Simulation summary

[vdW-DF3-opt2] SmPd2Al3 [P6/mmm]: unit cell volume (6 atoms) = 106.5 Å³
[r²SCAN] Ge2Sc [Fmmm]: unit cell volume (12 atoms) = 222.9 Å³